r²SCAN+rVV10 gives Cs2ZrSe3 in Cmcm (metal: Li) a reduction potential vs. Li of 0.89 V and a Q_red (first step, Li uptake) of 90 mAh/g.